DFT results

* rhombohedral NaSn3SbTe5 [R3m, no. 160]: r2SCAN + SOC r2SCAN gap with the coupling 0.00 eV
* orthorhombic potassium yttrium pentafluoride [Pnma, no. 62]: r2SCAN + SOC r2SCAN gap with the coupling 7.90 eV
* cubic BiRhSe [P213, no. 198]: r2SCAN + SOC r2SCAN gap with the coupling 0.32 eV
* triclinic sodium tetratellurite [P-1, no. 2]: r2SCAN + SOC r2SCAN gap with the coupling 3.46 eV
* tetragonal CsK2TaPo4 [I-42m, no. 121]: r2SCAN + SOC r2SCAN gap with the coupling 0.82 eV
* monoclinic Ag2HgI3Br [Cm, no. 8]: r2SCAN + SOC r2SCAN gap with the coupling 1.24 eV
* tetragonal PtAlTaO6 [P42nm, no. 102]: r2SCAN + SOC r2SCAN gap with the coupling 1.54 eV
* orthorhombic ytterbium(II) borohydride [Fddd, no. 70]: r2SCAN + SOC r2SCAN gap with the coupling 0.16 eV
* HgGeF5 [P-1]: r2SCAN + SOC r2SCAN gap with the coupling 2.92 eV
* orthorhombic K3ScMo3O12 [Pca21, no. 29]: r2SCAN + SOC r2SCAN gap with the coupling 4.44 eV